RbAsS3 (space group Immm) by DFT-HSE06 → volume of the conventional unit cell (Z = 4) 624.2 Å³
BaCuAgO2 (space group C2/c) by MACE-MPA-0 (machine-learned potential) → unit cell volume 365.5 Å³, number of formula units Z 4
Mg2Zn3S5 (space group Imm2) by DFT-HSE06 → cell volume (20 atoms) 420.5 Å³
ScSb5Se6Te3 (space group Cm) by rVV10 → cell volume (30 atoms) 885.9 Å³
Fe3Al8 (space group C2/c) by DFT-r2SCAN → unit cell volume 596.2 Å³, number of formula units Z 4
In2Al2P3As (space group P-4m2) by DFT-r2SCAN → volume of the unit cell 188.7 Å³, number of formula units Z 1
Li (space group I4/mmm) by DFT-HSE06 → unit-cell volume (2 atoms) 41.44 Å³
Mg3Mn2VO6 (space group C2) by r2SCAN+U → conventional cell volume (24 atoms) 240.0 Å³
TiMn4Ga (space group F-43m) by PET-OMat-S (machine-learned potential) → conventional cell volume (Z = 4) 296.8 Å³
Sc2S3 (space group P-3m1) by HSE06+D3(BJ) → unit cell volume (Z = 1) 102.1 Å³
TiMoC2 (space group P63/mmc) by DFT-r2SCAN → unit cell volume (Z = 2) 80.72 Å³
AgCdAuGeTe4 (space group I-4) by DFT-r2SCAN → cell volume V 511.2 Å³, number of atoms in the cell 16, volume per atom 31.95 Å³
Pt5Au (space group P4/mmm) by DFT-HSE06 → volume of the unit cell (Z = 1) 93.27 Å³
B1 InAs by PET-MAD-S 1.6 (machine-learned potential) → unit cell volume (8 atoms) 183.9 Å³
Ca2SnO4 (space group Cmce) by rigid-ion Morse (force field) → unit cell volume (Z = 4) 381.2 Å³
MgPd3Au2 (space group Cmmm) by DFT-r2SCAN → cell volume 383.3 Å³, number of formula units Z 4, volume per atom 15.97 Å³
Ni3Mo5Si6N12F12 (space group Pm) by r2SCAN+rVV10 → cell volume (Z = 2) 837.5 Å³
NaSnI3 (space group Cmc21) by r2SCAN+rVV10 → unit cell volume (20 atoms) 775.0 Å³
hexagonal MgB2 by rev-vdW-DF2 → unit cell volume 28.65 Å³, number of formula units Z 1
ScB2N3 (space group P63/mmc) by rev-vdW-DF2 → cell volume 99.69 Å³, number of formula units Z 2, volume per atom 8.307 Å³
Bi5SbSe6 (space group P3m1) by DFT (LDA) → volume of the conventional unit cell 335.7 Å³, number of formula units Z 1, volume per atom 27.98 Å³
Pt (space group Fm-3m) by rVV10 → unit cell volume 64.88 Å³, number of atoms in the cell 4, volume per atom 16.22 Å³
LiHgC12 (space group P6/mmm) by DFT-PBE (remark: doubtful) → unit cell volume (Z = 1) 193.9 Å³, volume per atom 13.85 Å³
CaHg2Sb2 (space group P-3m1) by PET-OMAD-S (machine-learned potential) → volume of the conventional unit cell 140.4 Å³, number of formula units Z 1, volume per atom 28.09 Å³
Tb2SBr2 (space group R-3m) by r2SCAN+D4 → unit cell volume (hexagonal axes, Z = 3) 397.5 Å³
MgAl (space group Fd-3m) by WC → unit cell volume (16 atoms) 305.6 Å³
In2AlP2As (space group Cm) by DFT (LDA) → cell volume (24 atoms) 575.5 Å³
CsNpWO6 (space group Imma) by DFT-r2SCAN → conventional cell volume (36 atoms) 626.0 Å³
CsK2TlCl4 (space group P2/m) by DFT-r2SCAN → unit cell volume 275.5 Å³, number of formula units Z 1, volume per atom 34.44 Å³
K3TmSb2 (space group Ibam) by DFT-r2SCAN → cell volume 1008 Å³, number of formula units Z 4
Sr2SiS4 (space group P21/m) by r2SCAN+rVV10 → unit cell volume 338.0 Å³, number of atoms in the cell 14
W4NiGaS8 (space group F-43m) by r2SCAN-L → unit cell volume 975.8 Å³, number of formula units Z 4, volume per atom 17.42 Å³